LaOCl [No. 129]; SCAN; conventional cell volume (Z = 2) 116.8 Å³
SnIn2ZnO6 [No. 146]; HSE06; cell volume (hexagonal axes, 30 atoms) 360.0 Å³